Computed values

compound	space group	method	result
GaSc$_{4}$GeC$_{2}$	P-6m2, #187	r²SCAN	density of states at the Fermi energy 0.23 per eV per atom
Hf(0001) (P6$_{3}$/mmc)/MnAs(10-11) (P6$_{3}$/mmc)	-	r²SCAN+rVV10	ideal work of separation 3.37 J m⁻²; smallest cross-interface atomic separation 2.56 Å; Φ(Hf) − Φ(MnAs) -0.387 eV
C$_{14}$H$_{7}$NaO$_{8}$	P-1, #2	r²SCAN+rVV10	mean Na Bader volume 8.8 Å^3; mean H Bader volume 3.8 Å^3; mean C Bader volume 8.5 Å^3; mean O Bader volume 16.3 Å^3
Ga$_{2}$CuNiCa	I-4m2, #119	r²SCAN	L* value 80; CIELAB a* -5; yellowness (b*) 0.00; chroma C* 5